Calculated properties

r2SCAN predicts that cesium bromate in R3m, rhombohedral has a convex hull distance ΔE_hull of 135 meV/atom, a cohesive energy of 2.80 eV per atom and a crystal density of 4.30 g/cm3.
r2SCAN+rVV10 gives BiBa6Sb2As in P21/c, monoclinic an electric field gradient Vzz at Bi of 23.3 ×10²¹ V/m², an asymmetry parameter of the electric field gradient at Bi of 0.29, a size of the Bi NMR quadrupolar coupling CQ of 238 MHz, a max. NQR freq. (Bi) of 39.3 MHz, an electric field gradient Vzz at Sb of -7.28 ×10²¹ V/m² and an asymmetry parameter of the electric field gradient at Sb of 0.61.
DD-RSH-CAM gives Mg incorporated on the Sc sublattice in wolframite-type scandium niobate in P2/c, monoclinic (remark: further charges may be stable) a FWHM at 300 K of the luminescence from electron capture by a centre of charge 0 of 0.81 eV.
r2SCAN gives a (3 1 1)-oriented surface of iron aluminum boride Fe6Al2B in Fm-3m, cubic a surface energy γ of 1.99 J m⁻².
r2SCAN gives the barium rhodium silicide BaRh2Si2 in I4/mmm, tetragonal a shear elastic modulus of 51.5 GPa, a Young's modulus (Y) of 126 GPa, a ν of 0.23, a crystal density of 6.43 g/cm3, a bulk modulus (K) of 66.5 GPa and a Ranganathan–Ostoja-Starzewski anisotropy index of 1.2.
PBEsol + spin-orbit coupling gives Y3SiTe2 in Immm, orthorhombic an unscreened plasma frequency of 3.7 eV, an rms Fermi velocity √⟨v_F²⟩ of 0.64 ×10⁶ m/s, an Allen–Dynes logarithmically averaged phonon energy of 15 meV, a root-mean-square phonon energy ħω_2 weighted by electron–phonon coupling of 19 meV, a λ⟨ω²⟩ of 88 meV² and a phonon energy at which the cumulative electron-phonon coupling λ(ω) reaches half its total of 15 meV.
r2SCAN+rVV10 gives amorphous Ta90Si10 oxide (remark: a learned potential made the glass) a volumetric mass density of 6.89 g/cm3.
r2SCAN+rVV10 predicts that Fm-3m Cu(100) on Pm-3m KNiF3(100) has a shortest film–substrate distance of 2.29 Å and an interface dipole Δ of 0.162 eV.
HSE06 predicts that a Sb self-interstitial in stibioclaudetite (SbAsO3) has a transition level (+1/+3) above Ev of 1.86 eV, a transition level (+1/+3) below Ec of 2.64 eV, a transition level (-3/-1) above Ev of 4.12 eV and a transition level (-3/-1) below Ec of 0.38 eV.
r2SCAN+rVV10 gives a (0 1 1)-oriented surface of Rb2SbBr5 in Pnma, orthorhombic (remark: perhaps lowered by a distortion) a surface energy γ of 0.22 J m⁻².
r2SCAN+rVV10 gives intermetallic LaAlBi2 in P6/mmm, hexagonal an absorption cross section per particle volume (C_abs/V) for a small sphere immersed in water, 400 to 700 nm of 14 μm²/μm³ and an absorption cross section per particle volume (C_abs/V) for a small sphere immersed in water, 700 to 1350 nm of 4.8 μm²/μm³.
r2SCAN gives interfacial Sb occupying an Ge-or-Si site in the NiSi0.5Ge0.5(10-1)/Si0.5Ge0.5(111) contact (1.88 x 10^14 cm^-2) (remark: a nearly equal site gives another shift; an idealized interface; this method failed its lab check) a relative energy (Ge site in bulk-like Si0.5Ge0.5 vs. main interface site) of 0.94 eV, a relative energy (Si site in bulk-like Si0.5Ge0.5 vs. main interface site) of 0.97 eV, an energy change on moving the dopant from the main interface site to the Si site in the sixth atomic layer on the Si0.5Ge0.5 side of 0.90 eV, an energy on the Ge site in the third Si0.5Ge0.5 atomic layer relative to the main interface site of 0.66 eV, a relative energy when substituting for Si in the first Si0.5Ge0.5 atomic layer (main interface site = 0) of 0.30 eV and a relative energy when substituting for Ge in the first NiSi0.5Ge0.5 atomic layer (main interface site = 0) of 0.00 eV.
HISS gives intermetallic Ta4Pd in Fmmm, orthorhombic a density of states within about 0.2 eV of the Fermi energy of 0.727 states/eV per atom.
r2SCAN gives RbMoO2(AsO4) in Fddd an electron effective mass of 1.60 mₑ.
r2SCAN gives La2GdSbO7 in Imma a splitting between the top valence band and the next same-spin band of 0.16 eV.
r2SCAN gives ZrPdGe in Pnma a CIE L* of 76, a redness (a*) of 1, a CIELAB b* (+ yellow, − blue) of 2 and a CIELAB chroma C* of 2.
r2SCAN gives intermetallic Ni2Pt3Cu3 in Immm, orthorhombic a formation energy from the elements of -0.11 eV per atom.
PBEsol+U predicts that cobalt aluminate in Fd-3m, cubic has a frequency of the strongest IR mode of 477 cm⁻¹, an absolute infrared intensity of the most intense band of 3371 km/mol, a total intensity of the IR-active modes of 5232 km/mol and an ωLO,max of 800 cm⁻¹.
r2SCAN+rVV10 predicts that ScBr4 in C2/m has an effective mass of electrons at an angle of 9° to the crystallographic a axis of 0.60 mₑ and an electron effective mass in a direction tilted 9 degrees from the perpendicular to the ab plane of 3.7 mₑ.
r2SCAN predicts that intermetallic VRhPt in Cmcm, orthorhombic (remark: metallic, and in good metals electrons carry most of the heat) has a Pugh's ratio B/G of 2.38, a longitudinal sound velocity vL of 5.48 km s⁻¹, a shear-wave speed cs of 2.84 km s⁻¹, a Debye sound velocity vD of 3.18 km s⁻¹, a Debye temperature θD of 394 K and a minimum lattice thermal conductivity of 1.1 W/m·K.
r2SCAN gives Ca4Bi2O9 in P-3c1 (at 300 K) a median phonon MFP for thermal transport of 73 nm, a median velocity of the phonons responsible for heat conduction of 2.8 km s⁻¹ and a κ-weighted median phonon relaxation time of 24 ps.
r2SCAN+U shifted to the HSE06 gap predicts that the manganese niobium oxide MnNbO4 in C2/m, monoclinic has a theoretical absorption onset energy minus bandgap of 0.45 eV, a lowest photon energy with direct absorption coefficient α_dir ≥ 10 μm⁻¹ of 2.55 eV, a direct optical absorption coefficient α at λ = 589 nm of 0.00 per μm and a theoretical maximum power conversion efficiency of a 0.5 μm thick solar cell from direct absorption of 8.5 %.
SG4 gives Ga4TeS3 in P3m1, trigonal a theoretical energy gap between occupied and unoccupied states of 0.150 eV.
r2SCAN predicts that Cu2ZnCl4 in I-42m has a hole conductivity effective mass (directional harmonic mean) of 1.982 mₑ.
r2SCAN predicts that Sc6NiP2 in P-62m has a R(450 nm) of 41 %, a R(550 nm) of 38 %, a R(633 nm) of 45 % and a R(650 nm) of 46 %.
optB88-vdW gives the magnesium zinc sulfide Mg3ZnS4 in R3m, rhombohedral a cell volume per atom of 22.1 A^3/atom.
r2SCAN gives the potassium scandium neptunium sulfide K3Sc2NpS6 in C2/m, monoclinic a number of electrons in occupied 3p states per S atom of 4.9 and a barycentre of the filled part of the S 3p band referenced to the valence band edge Ev of -3.14 eV.
r2SCAN predicts that intermetallic Mg5Ni in Pmma, orthorhombic has a bandwidth of hyperbolic dispersion of 0.00 eV and an average interband ε₂ between 800 and 2500 nm of 57.
r2SCAN predicts that intermetallic La6Mg5Ag in Cmmm, orthorhombic has a ρ × λ (worst axis) of 24.2 ×10⁻¹⁶ Ω m².
PBEsol gives the cobalt titanium silicide Co2TiSi2 in I4/mmm, tetragonal a bulk modulus B0 of 196 GPa.
r2SCAN + spin-orbit coupling gives conduction-band electrons in strontium titanium oxide Sr6TiO8 in Fm-3m, cubic a peak relaxation-time-normalized power factor at 300 K of 18 ×10¹⁰ W/(m K² s), a peak relaxation-time-normalized power factor at 600 K of 35 ×10¹⁰ W/(m K² s) and a peak relaxation-time-normalized power factor at 900 K of 39 ×10¹⁰ W/(m K² s).
r2SCAN gives the strontium rhodium indium arsenide Sr2Rh4InAs3 in P-4m2, tetragonal a ρ × λ (worst axis) of 31.6 ×10⁻¹⁶ Ω m².